DFT results

Q: What does r2SCAN meta-GGA give for the neutral V(C) defect in Zr3Al3C5 (space group P6_3/mmc, #194) (4f position, fractional coordinates 1/3, 2/3, 0.05, carbon-rich environment)?
A: The ΔE_f is 2.1 eV.

Task: estimate the BEEF-vdW result for the neutral v(N) defect in TiVN (space group P3m1, #156) (27-atom supercell, referenced to the pure elements) (remark: doubtful: it includes the strain energy of another functional's geometry).
Answer: ΔE_f 3.6 eV